Simulation summary

Within r2SCAN, gallium dissolved at low concentration in epsilon1-Cu3Ge in Pmmn (remark: it replaces Ge; with a chemical potential of 0.0 eV for the replaced atom) is found to have a solution energy relative to the elemental solute of -0.49 eV.

Within r2SCAN, the Ta0.8Zr0.2O2.4/SiGe3 interface (remark: a learned potential made the glass; this method failed its lab check) is found to have a density of the dielectric of 6.543 g/cm^3 and an electronic dielectric constant of the gate insulator of 3.998.

YBiO3 in R3c was studied in r2SCAN, where its S11 + S12 at 0 K equals 6.10 1/TPa, its compliance coefficient S13 (0 K) equals -1.39 1/TPa and its compliance coefficient S33 (0 K) equals 14.6 1/TPa.

The (011) surface of BaAgP3O9 in P212121 (ending in BaO over O, from the bulk band edges) was studied in r2SCAN, where its surface electron affinity (EA) equals 1.71 eV.

Within r2SCAN, tetragonal AuInSn in P42/mmc is found to have an imaginary part of the interband dielectric function at 3 eV of 11 and an imaginary part of the interband dielectric function at 5 eV of 3.4.

Within r2SCAN, Ca2IrGa2 in C2/m is found to have a bulk modulus B_0 of 58 GPa.

LaAgSn in P63mc was studied in r2SCAN, where its orbital-resolved DOS at E_F for La 5d (eV⁻¹ per La atom) equals 0.16, its orbital-resolved DOS at E_F for La 4f (eV⁻¹ per La atom) equals 0.011, its orbital-resolved DOS at E_F for Ag 4d (eV⁻¹ per Ag atom) equals 0.013, its orbital-resolved DOS at E_F for Sn 5s (eV⁻¹ per Sn atom) equals 0.001 and its orbital-resolved DOS at E_F for Sn 5p (eV⁻¹ per Sn atom) equals 0.043.

Within r2SCAN, hexagonal NbFe6Ge6 in P6/mmm is found to have a vibrational Helmholtz free energy at 50 K of 36 meV per atom, a vibrational Helmholtz free energy at 100 K of 33 meV per atom, a vibrational Helmholtz free energy at 200 K of 18 meV per atom, a vibrational Helmholtz free energy at 298 K of -7 meV per atom, a vibrational Helmholtz free energy at 600 K of -127 meV per atom and a vibrational Helmholtz free energy at 1000 K of -346 meV per atom.